gamma-Ti3O5 (C2/c) was studied in DFT (HSE06), where its bandgap of the HSE06 calculation used as input to G0W0 equals 0.82 eV.